| formula | symmetry | theory | maximum n-type power factor (direction-averaged, from a model fitted to full matrix elements) [μW/(cm K²)] |
|---|---|---|---|
| tetragonal ordered CdTe0.5S0.5 | I-42d | a model fitted to full electron-phonon transport (PBEsol, on bands fitted to HSE06's) | 5.7 |